Simulation summary

| formula | symmetry | functional | density ρ [g/cc] | experimental value |
|---|---|---|---|---|
| iron tetrapolyvanadate | P4/m, No. 83 | r2SCAN+U | 2.12 | Fe2V4O13 (phase not stated): density = 3.12 g/cm³ (crystalline phase) |